Computed values

r²SCAN gives pyrochlore europium stannate a vibrational free energy at 50 K of 62 meV/atom, a vibrational free energy at 100 K of 60 meV/atom, a vibrational free energy at 200 K of 50 meV/atom, a vibrational free energy at 298 K of 33 meV/atom, a vibrational free energy at 600 K of -58 meV/atom and a vibrational free energy at 1000 K of -235 meV/atom.
r²SCAN gives Sc₂CrIr₅B₂ in P4/mbm a vibrational free energy at 50 K of 44 meV/atom, a vibrational free energy at 100 K of 42 meV/atom, a vibrational free energy at 200 K of 27 meV/atom, a vibrational free energy at 298 K of 3 meV/atom, a vibrational free energy at 600 K of -112 meV/atom and a vibrational free energy at 1000 K of -322 meV/atom.
r2SCAN+U+rVV10 predicts that CdCl2-type nickel chloride has a vibrational free energy at 50 K of 36 meV/atom, a vibrational free energy at 100 K of 34 meV/atom, a vibrational free energy at 200 K of 19 meV/atom, a vibrational free energy at 298 K of -7 meV/atom, a vibrational free energy at 600 K of -127 meV/atom and a vibrational free energy at 1000 K of -346 meV/atom.
r²SCAN gives CoNi7 in Fm-3m a vibrational free energy at 50 K of 40 meV/atom, a vibrational free energy at 100 K of 38 meV/atom, a vibrational free energy at 200 K of 25 meV/atom, a vibrational free energy at 298 K of 3 meV/atom, a vibrational free energy at 600 K of -108 meV/atom and a vibrational free energy at 1000 K of -314 meV/atom.
r2SCAN+U+rVV10 predicts that chromium triiodide in C2/m has a vibrational free energy at 50 K of 20 meV/atom, a vibrational free energy at 100 K of 13 meV/atom, a vibrational free energy at 200 K of -15 meV/atom, a vibrational free energy at 298 K of -56 meV/atom, a vibrational free energy at 600 K of -222 meV/atom and a vibrational free energy at 1000 K of -503 meV/atom.
r2SCAN+rVV10 predicts that cristobalite-like germanium diselenide in I-42d has a vibrational free energy at 50 K of 29 meV/atom, a vibrational free energy at 100 K of 23 meV/atom, a vibrational free energy at 200 K of 0.0 meV/atom, a vibrational free energy at 298 K of -34 meV/atom, a vibrational free energy at 600 K of -181 meV/atom and a vibrational free energy at 1000 K of -434 meV/atom.
r²SCAN gives NdBi₂O₄I in P4/mmm a vibrational free energy at 50 K of 43 meV/atom, a vibrational free energy at 100 K of 40 meV/atom, a vibrational free energy at 200 K of 22 meV/atom, a vibrational free energy at 298 K of -4 meV/atom, a vibrational free energy at 600 K of -126 meV/atom and a vibrational free energy at 1000 K of -345 meV/atom.
r²SCAN gives BiRhSe in P2₁3 a vibrational free energy at 50 K of 27 meV/atom, a vibrational free energy at 100 K of 23 meV/atom, a vibrational free energy at 200 K of 3 meV/atom, a vibrational free energy at 298 K of -29 meV/atom, a vibrational free energy at 600 K of -169 meV/atom and a vibrational free energy at 1000 K of -414 meV/atom.
r²SCAN gives LiSr₂NH₂ in Pnma a vibrational free energy at 50 K of 72 meV/atom, a vibrational free energy at 100 K of 70 meV/atom, a vibrational free energy at 200 K of 60 meV/atom, a vibrational free energy at 298 K of 42 meV/atom, a vibrational free energy at 600 K of -46 meV/atom and a vibrational free energy at 1000 K of -218 meV/atom.
r2SCAN+U gives MgCrF4 in C2/c a vibrational free energy at 50 K of 55 meV/atom, a vibrational free energy at 100 K of 53 meV/atom, a vibrational free energy at 200 K of 43 meV/atom, a vibrational free energy at 298 K of 24 meV/atom, a vibrational free energy at 600 K of -72 meV/atom and a vibrational free energy at 1000 K of -256 meV/atom.
r²SCAN gives zirconium molybdate in C2/c a vibrational free energy at 50 K of 75 meV/atom, a vibrational free energy at 100 K of 73 meV/atom, a vibrational free energy at 200 K of 64 meV/atom, a vibrational free energy at 298 K of 48 meV/atom, a vibrational free energy at 600 K of -35 meV/atom and a vibrational free energy at 1000 K of -200 meV/atom.
r²SCAN gives Y₆RhO₁₂ in R-3 a vibrational free energy at 50 K of 61 meV/atom, a vibrational free energy at 100 K of 59 meV/atom, a vibrational free energy at 200 K of 50 meV/atom, a vibrational free energy at 298 K of 33 meV/atom, a vibrational free energy at 600 K of -56 meV/atom and a vibrational free energy at 1000 K of -230 meV/atom.
r²SCAN gives MgZrN₂ in R-3m a vibrational free energy at 50 K of 68 meV/atom, a vibrational free energy at 100 K of 67 meV/atom, a vibrational free energy at 200 K of 61 meV/atom, a vibrational free energy at 298 K of 47 meV/atom, a vibrational free energy at 600 K of -31 meV/atom and a vibrational free energy at 1000 K of -191 meV/atom.
r²SCAN predicts that MgTiNi₂Bi₂ in I-42d has a vibrational free energy at 50 K of 31 meV/atom, a vibrational free energy at 100 K of 27 meV/atom, a vibrational free energy at 200 K of 8 meV/atom, a vibrational free energy at 298 K of -21 meV/atom, a vibrational free energy at 600 K of -155 meV/atom and a vibrational free energy at 1000 K of -391 meV/atom.
r²SCAN gives Sm₂MgGe₂ in P4/mbm a vibrational free energy at 50 K of 26 meV/atom, a vibrational free energy at 100 K of 22 meV/atom, a vibrational free energy at 200 K of 1 meV/atom, a vibrational free energy at 298 K of -32 meV/atom, a vibrational free energy at 600 K of -175 meV/atom and a vibrational free energy at 1000 K of -425 meV/atom.
r²SCAN gives IrPTe in P2₁3 a vibrational free energy at 50 K of 41 meV/atom, a vibrational free energy at 100 K of 39 meV/atom, a vibrational free energy at 200 K of 25 meV/atom, a vibrational free energy at 298 K of 2 meV/atom, a vibrational free energy at 600 K of -112 meV/atom and a vibrational free energy at 1000 K of -321 meV/atom.
r²SCAN predicts that CdSb2O6 in P-31m has a vibrational free energy at 50 K of 71 meV/atom, a vibrational free energy at 100 K of 69 meV/atom, a vibrational free energy at 200 K of 60 meV/atom, a vibrational free energy at 298 K of 44 meV/atom, a vibrational free energy at 600 K of -40 meV/atom and a vibrational free energy at 1000 K of -206 meV/atom.
r²SCAN predicts that NdP3O9 in C2221 has a vibrational free energy at 50 K of 97 meV/atom, a vibrational free energy at 100 K of 95 meV/atom, a vibrational free energy at 200 K of 87 meV/atom, a vibrational free energy at 298 K of 72 meV/atom, a vibrational free energy at 600 K of -3 meV/atom and a vibrational free energy at 1000 K of -153 meV/atom.
r²SCAN predicts that KReF8 in P4/nmm has a vibrational free energy at 50 K of 58 meV/atom, a vibrational free energy at 100 K of 54 meV/atom, a vibrational free energy at 200 K of 39 meV/atom, a vibrational free energy at 298 K of 16 meV/atom, a vibrational free energy at 600 K of -92 meV/atom and a vibrational free energy at 1000 K of -292 meV/atom.
r²SCAN predicts that ZnTiTeO₆ in P-31c has a vibrational free energy at 50 K of 72 meV/atom, a vibrational free energy at 100 K of 71 meV/atom, a vibrational free energy at 200 K of 62 meV/atom, a vibrational free energy at 298 K of 47 meV/atom, a vibrational free energy at 600 K of -34 meV/atom and a vibrational free energy at 1000 K of -196 meV/atom.
r2SCAN+rVV10 predicts that SrY₂Se₄ in Cmcm has a vibrational free energy at 50 K of 24 meV/atom, a vibrational free energy at 100 K of 18 meV/atom, a vibrational free energy at 200 K of -5 meV/atom, a vibrational free energy at 298 K of -40 meV/atom, a vibrational free energy at 600 K of -192 meV/atom and a vibrational free energy at 1000 K of -453 meV/atom.
r²SCAN gives strontium fluoride in P-62m a vibrational free energy at 50 K of 39 meV/atom, a vibrational free energy at 100 K of 37 meV/atom, a vibrational free energy at 200 K of 22 meV/atom, a vibrational free energy at 298 K of -2 meV/atom, a vibrational free energy at 600 K of -119 meV/atom and a vibrational free energy at 1000 K of -332 meV/atom.
r2SCAN+rVV10 gives C₃H₁₀Mn₂N₂Se₂ in Cmc2₁ a vibrational free energy at 50 K of 209 meV/atom, a vibrational free energy at 100 K of 207 meV/atom, a vibrational free energy at 200 K of 199 meV/atom, a vibrational free energy at 298 K of 186 meV/atom, a vibrational free energy at 600 K of 126 meV/atom and a vibrational free energy at 1000 K of 8 meV/atom.
r²SCAN gives YMgAg in P-62m a vibrational free energy at 50 K of 24 meV/atom, a vibrational free energy at 100 K of 19 meV/atom, a vibrational free energy at 200 K of -5 meV/atom, a vibrational free energy at 298 K of -40 meV/atom, a vibrational free energy at 600 K of -192 meV/atom and a vibrational free energy at 1000 K of -453 meV/atom.
r²SCAN predicts that BeZnGe₂As₄ in I-4 has a vibrational free energy at 50 K of 40 meV/atom, a vibrational free energy at 100 K of 37 meV/atom, a vibrational free energy at 200 K of 21 meV/atom, a vibrational free energy at 298 K of -5 meV/atom, a vibrational free energy at 600 K of -125 meV/atom and a vibrational free energy at 1000 K of -343 meV/atom.
r2SCAN+U gives CoGe(BO3)2 in R-3 a vibrational free energy at 50 K of 105 meV/atom, a vibrational free energy at 100 K of 104 meV/atom, a vibrational free energy at 200 K of 100 meV/atom, a vibrational free energy at 298 K of 90 meV/atom, a vibrational free energy at 600 K of 31 meV/atom and a vibrational free energy at 1000 K of -98 meV/atom.
r²SCAN gives LaAsO₃ in P2₁/m a vibrational free energy at 50 K of 58 meV/atom, a vibrational free energy at 100 K of 56 meV/atom, a vibrational free energy at 200 K of 44 meV/atom, a vibrational free energy at 298 K of 23 meV/atom, a vibrational free energy at 600 K of -77 meV/atom and a vibrational free energy at 1000 K of -267 meV/atom.
r2SCAN+U predicts that Mn₂Si(P₂O₇)₂ in C2/c has a vibrational free energy at 50 K of 97 meV/atom, a vibrational free energy at 100 K of 96 meV/atom, a vibrational free energy at 200 K of 88 meV/atom, a vibrational free energy at 298 K of 74 meV/atom, a vibrational free energy at 600 K of 2 meV/atom and a vibrational free energy at 1000 K of -144 meV/atom.
r²SCAN gives Li₆GeBr₈ in Fm-3m a vibrational free energy at 50 K of 23 meV/atom, a vibrational free energy at 100 K of 18 meV/atom, a vibrational free energy at 200 K of -7 meV/atom, a vibrational free energy at 298 K of -44 meV/atom, a vibrational free energy at 600 K of -199 meV/atom and a vibrational free energy at 1000 K of -464 meV/atom.
r2SCAN+rVV10 gives LiH2F3 in Pnma a vibrational free energy at 50 K of 130 meV/atom, a vibrational free energy at 100 K of 129 meV/atom, a vibrational free energy at 200 K of 121 meV/atom, a vibrational free energy at 298 K of 107 meV/atom, a vibrational free energy at 600 K of 37 meV/atom and a vibrational free energy at 1000 K of -104 meV/atom.
r²SCAN gives 2H-AgInO2 in P63/mmc a vibrational free energy at 50 K of 53 meV/atom, a vibrational free energy at 100 K of 50 meV/atom, a vibrational free energy at 200 K of 35 meV/atom, a vibrational free energy at 298 K of 12 meV/atom, a vibrational free energy at 600 K of -97 meV/atom and a vibrational free energy at 1000 K of -298 meV/atom.
r²SCAN gives Fe2Ni in Cmcm a vibrational free energy at 50 K of 39 meV/atom, a vibrational free energy at 100 K of 37 meV/atom, a vibrational free energy at 200 K of 23 meV/atom, a vibrational free energy at 298 K of 0.0 meV/atom, a vibrational free energy at 600 K of -114 meV/atom and a vibrational free energy at 1000 K of -324 meV/atom.